Compound; Space group; Theory; Spin moment of europium [Bohr magnetons]
Eu2W3O12; C2/c; r²SCAN+D4; 5.95